Calculated properties

| formula | symmetry | functional | volume of the unit cell (10 atoms) [Å³] | volume per atom [Å³] |
|---|---|---|---|---|
| BaNi₂Sb₂ | P2₁/m, #11 | DFT (r2SCAN) | 219.6 | 21.96 |